DFT results

| Formula | Symmetry | Method | Result |
|---|---|---|---|
| SrMgPt<sub>2</sub>Ga<sub>4</sub> | Amm2, no. 38 | r2SCAN | cell volume 302.0 Å³; number of atoms in the cell 16; volume per atom 18.88 Å³ |
| CdAl<sub>2</sub>Te<sub>4</sub> | Fd-3m, no. 227 | PBE | volume of the conventional unit cell (Z = 8) 1685 Å³ |
| Ba2CdZnO2S2 | P3m1 | LDA+U | volume of the conventional unit cell 169.1 Å³; number of atoms in the cell 8; volume per atom 21.13 Å³ |
| LiF | Fm-3m | PBEsol | unit cell volume (8 atoms) 64.15 Å³ |
| MgAlO(AsO<sub>4</sub>) | C2/c, no. 15 | r2SCAN | volume of the conventional unit cell (Z = 4) 358.7 Å³ |
| MgHg4O5 | I-4m2 | r2SCAN+rVV10 | unit-cell volume 320.6 Å³; number of atoms in the cell 20 |
| VWCN | Pmm2, no. 25 | PET-MAD-S 1.6 (machine-learned potential) | cell volume V 38.40 Å³; number of formula units Z 1 |
| ZnHfN<sub>2</sub> | Fdd2, no. 43 | HSE06 | cell volume V (Z = 8) 432.2 Å³ |
| TiTcRuSb | P4<sub>2</sub>/mmc, no. 131 | r2SCAN+rVV10 | unit cell volume 122.3 Å³; number of formula units Z 2 |
| cubic perovskite BaTiO<sub>3</sub> | - | vdW-DF-C09 | conventional cell volume (5 atoms) 63.19 Å³; volume per atom 12.64 Å³ |
| YMgAl4 | F-43m | mBEEF | unit cell volume 466.4 Å³; number of atoms in the cell 24 |
| NiTi<sub>2</sub> | Fm-3m, no. 225 | PBEsol | unit-cell volume 192.4 Å³; number of formula units Z 4 |
| BaNa<sub>2</sub>SnS<sub>2</sub>Se<sub>2</sub> | C2, no. 5 | PET-OMAD-S (machine-learned potential) | cell volume V 443.5 Å³; number of formula units Z 2; volume per atom 27.72 Å³ |
| Nd<sub>2</sub>Fe<sub>2</sub>Al | Cmce, no. 64 | PBE | unit-cell volume 415.8 Å³; number of formula units Z 4 |
| Al<sub>2</sub>AgCu | P-6m2, no. 187 | PET-OMat-S (machine-learned potential) | unit cell volume 60.94 Å³; number of atoms in the cell 4; volume per atom 15.23 Å³ |
| Fe2Zn2OS3 | C222 | HSE06 | conventional cell volume (16 atoms) 284.5 Å³ |